DFT results

r2SCAN meta-GGA run on LaMg₃N₃ in P2/c finished: cell volume (Z = 10) = 975.1 Å³
DFT (PBEsol) run on Mn₃Co₂Ni₇ in P2/m finished: cell volume (Z = 1) = 127.5 Å³
DFT (PBE) run on rock-salt YN in Fm-3m finished: cell volume = 118.0 Å³, number of formula units Z = 4
r2SCAN meta-GGA run on Ir(OH)3 in P212121 finished: cell volume = 210.8 Å³, number of atoms in the cell = 28